DFT results

Q: What does r2SCAN give for Na$_2$GeBr$_2$Cl$_2$ (Cmmm, No. 65)?
A: The V/N is 26.8 A^3/atom.

Task: estimate the HISS result for β-WB (Cmcm) (+1.2% uniaxial strain along [010]) (remark: without LO-TO splitting).
Answer: highest-frequency Γ mode without LO–TO splitting 697 1/cm

Q: What does PET-MAD-S 1.6+D3(BJ) (machine-learned potential) give for an isolated sheet of Sr$_2$CaI$_6$ (C2/m, No. 12) (2 ML)?
A: The energy of cleavage is 0.17 J m⁻².

Task: estimate the r2SCAN+rVV10 result for La$_2$OBr$_3$ (C2/m, No. 12).
Answer: electron effective mass at 11° from the a axis 4.1 m0, b-axis electron effective mass 4.5 m0 and electron effective mass at 11° from the normal to the ab plane 9.7 m0